First-principles data

Crystal  Space group  Functional  Result
intermetallic Co4Ni15Ga  P4/mmm, #123  DFT-r2SCAN  magnetization 0.98 T; electron spin polarisation at ε_F -69 %
rubidium protactinium neptunium oxide Rb4PaNp3O12  C2/m, #12  DFT-r2SCAN  magnetization 0.071 T
Sc4GaTe  Pnma  DFT-r2SCAN  magnetization 0.001 T; electron spin polarisation at ε_F -1 %
iron palladium antimonide FePd9Sb2  P4/mmm, #123  DFT-r2SCAN  magnetization 0.27 T; electron spin polarisation at ε_F -58 %
scandium magnesium carbide Sc3MgC  C2/m, #12  DFT-r2SCAN  magnetization 0.15 T; electron spin polarisation at ε_F 1 %
strontium tin ruthenium oxide Sr4SnRuO8  P4/mmm, #123  DFT-r2SCAN  magnetization 0.12 T; electron spin polarisation at ε_F -94 %
chromium titanium niobium oxide Cr3Ti3Nb2O16  P1, #1  r²SCAN+U  magnetization 0.34 T
lithium barium chromium fluoride LiBaCrF6  P2_1/c, #14  r²SCAN+U  magnetization 0.29 T